DFT results

At the PET-OMAD-S (machine-learned potential) level, Cd2Hg2MgZn5Se10 (Pm) shows a unit cell volume of 502.0 Å³, a number of formula units Z of 1 and a volume per atom of 25.10 Å³.

At the LDA level, S (P3221) (remark: doubtful: it relaxed to a cell whose proportions differ from the given one's by over 8%) shows a unit cell volume of 62.21 Å³ and a number of atoms in the cell of 3.